formula	symmetry	functional	remark	formation energy per atom [eV/atom]	experiment
Co6 Ti7	R-3m	vdW-DF-C09	doubtful: it includes the strain energy of another functional's geometry	-0.40	-
Ag2GeS3	Cc	r2SCAN	-	-0.29	Ag2GeS3 (Cmc21): formation enthalpy -198 kJ/mol, or -0.342 eV/atom (298 K, EMF)
Na2CaCeF8	I-4m2	r2SCAN	-	-3.77	-
Am2 O6 Ti1 V1	C2/m	r2SCAN+U	-	-3.17	-